DFT results

monoclinic Tl<sub>2</sub>S<sub>5</sub> (thallium pentasulfide) in C2/m (on the lattice of Tl2Se5) was studied in DFT (PBEsol), where its calculated energy gap equals 0.5 eV. When unstrained Tl2S5 (phase not stated) is measured, the band gap is 1.5 eV.
orthorhombic In1 Sc1 Zn2 in Amm2 was studied in DFT (r2SCAN), where its real relative permittivity (n² − k²) at 633 nm equals -3.4 and its imaginary permittivity ε″ at 633 nm equals 22.
KPbIF2 in Cmcm was studied in DFT (r2SCAN), where its energy above the hull (EAH) equals 0.0 meV/atom, its cohesive energy equals 3.59 eV atom⁻¹, its mass per unit volume equals 5.47 g/cm³ and its ΔE<sub>f</sub> with SOC equals -2.177 eV atom⁻¹.
Sc3NiCu2 in P4/mmm was studied in DFT (PBEsol), where its lowest Γ-point phonon frequency excluding acoustic modes (imaginary reported as negative) equals 95.84 cm-1, its phonon-induced electrical resistivity parallel to the basal plane at 300 K equals 18.67 uOhm cm, its c-axis resistivity due to electron-phonon scattering at 300 K equals 25.78 uOhm cm, its λ<sub>e</sub>-ph equals 0.420 and its average distance an electron travels between collisions at 300 K equals 4.549 nm.